Simulation summary

Q: What does r²SCAN give for MgHgS2 (space group P-4m2)?
A: The unit cell volume is 96.99 Å³ and the number of formula units Z is 1.

Q: What does r²SCAN give for tetragonal Ir3MnSi4Zr2 (space group P-4m2)?
A: The unit cell volume is 156.3 Å³, the number of atoms in the cell is 10 and the volume per atom is 15.63 Å³.

Task: estimate the SevenNet-0 (machine-learned potential) result for BaSiO3 (space group R-3m).
Answer: unit cell volume (hexagonal axes, 45 atoms) 551.7 Å³

Q: What does r²SCAN give for CaMg2 (space group Fd-3m)?
A: The unit cell volume is 679.2 Å³ and the number of formula units Z is 8.

Q: What does r2SCAN+U give for monoclinic ErNiO3 (space group P2_1/c)?
A: The unit cell volume (Z = 4) is 207.4 Å³ and the volume per atom is 10.37 Å³.

Q: What does r2SCAN+rVV10 give for triclinic Sr2RuC18H18Br6 (space group P-1)?
A: The unit cell volume (Z = 1) is 542.2 Å³ and the volume per atom is 12.05 Å³.

Task: estimate the r²SCAN result for L10 NiCu (space group P4/mmm).
Answer: unit cell volume (2 atoms) 21.78 Å³

Task: estimate the HSE result for monoclinic Mg4S2SeTe (space group C2/m).
Answer: unit cell volume (16 atoms) 325.4 Å³

Q: What does r2SCAN+rVV10 give for hexagonal KPSn (space group P6_3mc)?
A: The unit cell volume is 174.1 Å³ and the number of formula units Z is 2.

Q: What does HSE give for LaZnGeH (space group P3m1)?
A: The unit cell volume (Z = 1) is 69.84 Å³.

Q: What does r2SCAN+rVV10 give for triclinic HgMoSe6Th (space group P1)?
A: The unit cell volume is 1966 Å³ and the number of formula units Z is 8.

Task: estimate the r²SCAN result for tetragonal Ag2Si2Sr (space group I4/mmm).
Answer: unit cell volume 202.0 Å³ and number of formula units Z 2